DFT results

Compound  Symmetry  Method  Result
TlZnScSe3  P63mc  hybrid DFT (HSE06)  lowest antisite pair formation energy 1.54 eV
AlB2-type BaGa2  P6/mmm  vdW-DF2  volume per atom 32.6 Å3/atom